Calculated properties

[HSE06] HgCd2SeS2 (100) surface (Cmc21), HgSe-terminated, with CdS beneath, from the bulk band edges: surface EA = 4.9 eV
[r²SCAN] cubic strontium fluoride (Fm-3m): frequency of the strongest IR mode = 221 cm⁻¹, IR intensity of the most intense mode = 632 km/mol, total infrared intensity = 632 km/mol, max. polar LO freq. = 388 cm⁻¹; vs expt.: zone-centre LO phonon 374 cm⁻¹ (infrared absorption)
[r²SCAN+rVV10] Cs2CeP2S7 (C2): μ_0M_s = 0.033 T
[r²SCAN] NbRu3Ga2 intermetallic (P4/mmm): interband imaginary permittivity ε″ at 0.5 eV = 24, interband imaginary permittivity ε″ at 0.75 eV = 12, interband imaginary permittivity ε″ at 1 eV = 13, interband imaginary permittivity ε″ at 1.25 eV = 11, interband imaginary permittivity ε″ at 1.5 eV = 17, interband imaginary permittivity ε″ at 2 eV = 25
[r²SCAN] Ir7SbSi10 (P1), long dopant–dopant distance: d_min(Sb–Sb) = 4.272 Å
[r²SCAN+SOC] Y2MgGe2 (yttrium magnesium germanide) (P4/mbm), valence-band holes (remark: The undoped crystal's own electrons and holes change the coefficient by 10 μV/K or more up to 10²¹ per cm³ at 300 K, up to 10²¹ at 600 K and up to 10²¹ at 900 K, and the second set's often at heavier doping and lower temperature too. Those values hang on the overlap, and on giving electrons and holes the same relaxation time. r2SCAN can close a real gap. HSE06 gives these bands no gap): Seebeck coefficient at 300 K and a carrier concentration of 1e+18 cm⁻³ = 2 μV/K, Seebeck coefficient at 300 K and a carrier concentration of 1e+19 cm⁻³ = 2 μV/K, Seebeck coefficient at 300 K and a carrier concentration of 1e+20 cm⁻³ = 2 μV/K, Seebeck coefficient at 300 K and a carrier concentration of 1e+21 cm⁻³ = 1 μV/K
[r²SCAN+SOC] Ge7Si25 (P1), valence-band holes (remark: The undoped crystal's own electrons and holes change the coefficient by 10 μV/K or more up to 10¹⁹ per cm³ at 900 K, and the second set's often at heavier doping and lower temperature too. Those values hang on the gap, and on giving electrons and holes the same relaxation time. r2SCAN usually makes a gap too narrow. HSE06 gives these bands a gap of 1.04 eV): Seebeck coefficient at 600 K and a carrier concentration of 1e+18 cm⁻³ = 578 μV/K, Seebeck coefficient at 600 K and a carrier concentration of 1e+19 cm⁻³ = 390 μV/K, Seebeck coefficient at 600 K and a carrier concentration of 1e+20 cm⁻³ = 204 μV/K, Seebeck coefficient at 600 K and a carrier concentration of 1e+21 cm⁻³ = 60 μV/K
[r²SCAN] HfRhSn intermetallic (F-43m), 119Sn Mössbauer parameters: Sn isomer shift relative to CaSnO3 or SnO2 = 1.53 mm/s, QS(Sn) = 0.00 mm/s
[r²SCAN] SnSi2S6 (C2/c), at 300 K: intragranular κ_lat along the a axis (grain size 100 nm) = 1.8 W m-1 K-1, b-axis κ_ph within one 100 nm crystallite = 1.7 W m-1 K-1, c-axis lattice thermal conductivity of a single 100 nm grain = 1.7 W m-1 K-1
[r²SCAN] arsenic (Im-3m): mass density = 6.62 g/cm^3, signed distance to the hull of all other phases (positive above) = 619 meV per atom, E_coh per atom = 2.24 eV atom⁻¹, density of states at the Fermi level = 0.52 per eV per atom; vs expt.: As (R-3m): cohesive energy 302.5 kJ/mol (atomisation enthalpy); As (α, R-3m): density 5.727 g/cm³ (293 K)
[PET-OMat-S (machine-learned potential)] Ir3RhSi4 (iridium rhodium silicide) (Pm), neutral Si-site vacancy (VSi) (site 3 of 4), relative to the pure elements, supercell of 32 atoms: E_f = 3.1 eV
[r²SCAN+rVV10] KSnVSe4 (potassium tin vanadium selenide) (Pm): distance to the convex hull = 17 meV per atom, E_coh per atom = 3.78 eV atom⁻¹, mass density = 4.47 g/cm^3, formation enthalpy with spin-orbit coupling = -0.897 eV atom⁻¹
[r²SCAN] ScHf4Ti (C2): bulk modulus = 100 GPa
[r²SCAN] ZnGa2GeO6 (R3): harmonic average of the effective mass of holes over crystal directions = 2.019 m_0
[rVV10] TaIr2B4 (tantalum iridium boride) (Immm): electronic DOS in a window of about ±0.2 eV centered on the Fermi energy = 0.186 states/eV per atom
[r²SCAN+SOC] cubic lanthanum aluminate (Pm-3m), valence-band holes: maximum S²σ/τ at 300 K = 44 ×10¹⁰ W/(m K² s), maximum S²σ/τ at 600 K = 92 ×10¹⁰ W/(m K² s), maximum S²σ/τ at 900 K = 130 ×10¹⁰ W/(m K² s)